First-principles data

Ca₄O₅H₂ in P3̄m1, no. 164; r2SCAN+rVV10; formation energy per atom -2.71 eV atom⁻¹
Rb₃HIBr in C2/m, no. 12; r2SCAN+rVV10; formation energy per atom -1.27 eV atom⁻¹